DFT results

Compound & Symmetry & System & Theory & Remark & Result \\
\hline
Ni2AuGe4 & R-3m & - & PBEsol+SOC & - & superconducting temperature at other mu star (0.10) 0.42 K; superconducting temperature at other mu star (0.16) 0.00 K \\
PbIn4P4Se & R3m & - & LDA & doubtful: it includes the strain energy of another functional's geometry & formation energy -0.14 eV/atom \\
magnesium selenite & Pnma & N dopant on an O site, 4c position, (x, y, z) = (0.07, 0.25, 0.82) & HSE06 & - & transition level above valence band (+1/0) 0.64 eV; transition level below conduction band (+1/0) 4.97 eV; transition level above valence band (0/-1) 2.25 eV; transition level below conduction band (0/-1) 3.36 eV \\
Zr8C4O & P-4m2 & - & r2SCAN & - & thermal expansion at 300 K (a) 5.8 ppm/K; thermal expansion at 300 K (b) 5.8 ppm/K; thermal expansion at 300 K (c) 7.2 ppm/K \\